compound; functional; remark; result; measured
cubic CdSe(110) with a ZnTe(110) overlayer; r2SCAN+rVV10 with dielectric-dependent hybrid r2SCAN band edges; -; valence band step from CdSe to ZnTe 0.93 eV; the interface of ZnTe with CdSe: valence band offset = 0.64 eV (ZnTe's edge is the higher, film)
SrCu2O2(100) with an AlN(11-20) overlayer; r2SCAN+rVV10 with HSE06 band edges; -; "valence band step from SrCu2O2 to AlN 0.0312 eV; conduction band step from SrCu2O2 to AlN 2.58 eV"; -
BP(111)B with a MoSe2(0001) overlayer; r2SCAN+rVV10 with HSE06 band edges; -; "valence band step from BP to MoSe2 0.62 eV; conduction band step from BP to MoSe2 0.07 eV"; -
CuInSe2(110) with a HgCdTe2(100) [zincblende (110)] overlayer; r2SCAN+rVV10 with HSE06 band edges; -; "valence band step from CuInSe2 to HgCdTe2 -0.0188 eV; conduction band step from CuInSe2 to HgCdTe2 -0.328 eV"; -
F-43m CuI(110) on P4/nmm BaHfN2(001); r2SCAN+rVV10 with HSE06 band edges; -; "valence band step from BaHfN2 to CuI -0.992 eV; conduction band step from BaHfN2 to CuI -0.579 eV"; -
ZnSnAs2(110) with an AlGaAs2(100) [zincblende (110)] overlayer; HSE06; not checked against measurements; "valence band step from ZnSnAs2 to AlGaAs2 -0.40 eV; conduction band step from ZnSnAs2 to AlGaAs2 0.70 eV"; -
CdAs2(100) with a ZnPtF6(01-12) overlayer; r2SCAN+rVV10 with HSE06 band edges; -; "valence band step from CdAs2 to ZnPtF6 -3.63 eV; conduction band step from CdAs2 to ZnPtF6 -0.27 eV"; -
SrSe(100) with a Te2SO7(010) overlayer; r2SCAN+rVV10 with HSE06 band edges; -; "valence band step from SrSe to Te2SO7 -4.22 eV; conduction band step from SrSe to Te2SO7 -2.34 eV"; -
GaAs(110) with a tetragonal GeO2(110) overlayer; r2SCAN+rVV10 with HSE06 band edges; -; "valence band step from GaAs to GeO2 -2.50 eV; conduction band step from GaAs to GeO2 -0.0580 eV"; -
CaMg2Bi2(10-11) with a Li3PO4(100) overlayer; r2SCAN+rVV10 with HSE06 band edges; -; "valence band step from CaMg2Bi2 to Li3PO4 -5.20 eV; conduction band step from CaMg2Bi2 to Li3PO4 2.19 eV"; -
I-42d CuInSe2(110) on I-42d ZnSnAs2(110); HSE06; not checked against measurements; "valence band step from ZnSnAs2 to CuInSe2 -0.28 eV; conduction band step from ZnSnAs2 to CuInSe2 -0.20 eV"; -
BeO(11-20) with a LuNbO4(110) overlayer; r2SCAN+rVV10 with HSE06 band edges; -; "valence band step from BeO to LuNbO4 0.492 eV; conduction band step from BeO to LuNbO4 -3.90 eV"; -